Calculated properties

According to r2SCAN meta-GGA, RhFe2Sr3O9 [P4/mmm] has a V/N of 12 A^3/atom.